RPBE predicts that the (10-10) facet of hexagonal Zn3Ni2Y [P6/mmm] (remark: relaxed again to a volume 9% larger than its try's) has a ΔE_N (RPBE) of -1.27 eV. RPBE predicts that the (2 1 0) facet of monoclinic W3TaB4 [Pm] has a ΔE_N (RPBE) of -0.99 eV.